First-principles data

| Compound | Symmetry | System | Functional | Remark | Result |
|---|---|---|---|---|---|
| CeMnSbO | No. 129 | - | r2SCAN | - | energy above hull 0.0 meV/atom; cohesive energy 5.11 eV/atom; density 6.56 g/cm³; formation energy with spin-orbit coupling -1.960 eV/atom |
| amorphous tantalum lutetium silicon oxide (Lu/(Ta+Lu+Si) = 0.22, Si/(Ta+Lu+Si) = 0.19) | - | - | r2SCAN+rVV10 | a learned potential made the glass; this method failed its lab check; its conductivities tend to be low | Allen-Feldman thermal conductivity at 300 K 0.615 W/(m K); thermal diffusivity at 300 K 0.284 mm²/s |
| TlBaAg₂Te₄ | No. 107 | - | r2SCAN | - | density 7.07 g/cm³; energy above competing phases 2 meV/atom; cohesive energy 3.03 eV/atom; states at Fermi level 0.22 per eV per atom |
| BaPd₃Cu₂(0001) | No. 191 | outermost layer 3 Pd, subsurface BaCu₂ | r2SCAN | - | work function 5.1 eV |
| La₃CoRu | No. 11 | - | r2SCAN | - | computed band gap 0.0 eV |
| Ce2Sb | I4/mmm | - | r2SCAN+rVV10 | - | magnetisation 0.018 T; spin polarisation at Fermi level -3 % |
| Hf-terminated SrHfO₃(101) (orthorhombic perovskite structure)/Ag(111) interface | - | - | r2SCAN+rVV10 | - | spacing 2.31 Å |
| K₃ScSb₂ | No. 72 | - | r2SCAN+rVV10 | - | bulk modulus 16 GPa |
| alpha-Na₃PO₄ | No. 114 | - | r2SCAN | - | mean electron effective mass 0.52 electron masses |
| RbLi₂F₃ | No. 139 | - | MS1 | - | hole mass (harmonic mean over directions) 2.328 m_e |
| ordered Cd₀.₅Zn₀.₅Te | No. 160 | - | r2SCAN+SOC | - | valence split off energy 0.83 eV; valence spin splitting 0.00 meV; conduction spin splitting 0.00 meV; conduction spin splitting coefficient α 0.21 eV Å |
| Pd₄AuSb | No. 12 | - | r2SCAN | - | interband ε2 (0.5 eV) 66; interband ε2 (0.75 eV) 44; interband ε2 (1 eV) 34; interband ε2 (1.25 eV) 30; interband ε2 (1.5 eV) 27; interband ε2 (2 eV) 17 |
| NaBaPuCl₆ | No. 163 | - | r2SCAN+rVV10 | - | net magnetic moment 0.6 μB per atom |
| Pd₉Al₂Bi | No. 123 | - | r2SCAN | - | absorption of a small sphere in water (400 to 700 nm) 12 μm²/μm³; absorption of a small sphere in water (700 to 1350 nm) 3.3 μm²/μm³ |
| ZrCuAl(101̄0) | No. 189 | 5.7 Å thick film | r2SCAN+D3(BJ)-ATM | - | work function 3.5 eV |
| LaY₃S₆ | No. 11 | - | r2SCAN | - | electron Frohlich coupling 1.62; electron polaron binding 65 meV; electron polaron mass 1.0 m_e; hole Frohlich coupling 1.60; hole polaron binding 64 meV; hole polaron mass 0.94 m_e |
| K₂NaAgF₄ | No. 10 | - | r2SCAN | - | hole mass (at 4° from [10−1]) 8.6 m_e; hole mass (along b) 16 m_e |
| In₂Ga₄P₃Bi₃ | No. 156 | - | PBEsol | without LO-TO splitting | highest zone-center phonon frequency 328 cm⁻¹ |
| Ba₂IrPdIn₄ | No. 38 | - | r2SCAN | - | shear modulus 24.5 GPa; Young's modulus 62.8 GPa; Poisson ratio 0.28; density 8.02 g/cm³; hydrostatic bulk modulus 42.4 GPa; universal anisotropy index 1.1 |
| Ti3CrRh2 | Cmmm | - | r2SCAN | - | bulk modulus 201 GPa |
| CaY₂S₄ | No. 62 | F-for-S substitution (FS), 4c position, (x, y, z) = (0.03, 0.25, 0.88), growth chemical potentials minimizing the defect's E_form | r2SCAN with HSE06 band edges | further charges may be stable | formation energy with Fermi level in mid gap -0.10 eV |
| Cs2NaHoCl6 | Fm-3m | - | r2SCAN+rVV10 | - | mean on site force constant (Cs) 19 N/m; mean on site force constant (Na) 46 N/m; mean on site force constant (Ho) 185 N/m; mean on site force constant (Cl) 57 N/m |
| SrAt2 | P-3m1 | at 300 K | r2SCAN+rVV10 | - | lattice thermal conductivity 0.89 W/(m K); isotopically pure lattice thermal conductivity 0.89 W/(m K); lattice thermal conductivity in 100 nm grains 0.72 W/(m K); lattice thermal diffusivity 1.0 mm²/s; isochoric heat capacity 0.85 MJ/(m³ K); heat capacity weighted anharmonic linewidth percent of frequency 2.4 |
| CsHg₅Cl₁₁ | No. 12 | - | r2SCAN+rVV10 | - | hole mass (along b) 2.3 m_e; hole mass (at 4° from a) 4.4 m_e; hole mass (at 4° from the normal to the ab plane) 13 m_e |